monoclinic C₆H₉ClN₂O₂ (space group C2/c) / r²SCAN+rVV10 / principal EFG component Vzz at the Cl site 2.30 ×10²¹ V/m² / EFG asymmetry parameter η at the Cl site 0.97 / Cl quadrupolar coupling magnitude 4.55 MHz / maximum chlorine nuclear quadrupole resonance (NQR) frequency 2.61 MHz
monoclinic C₃H₉Cl₂PPt (space group P2₁/c) / r²SCAN+rVV10 / principal EFG component Vzz at the P site -2.58 ×10²¹ V/m² / EFG asymmetry parameter η at the P site 0.24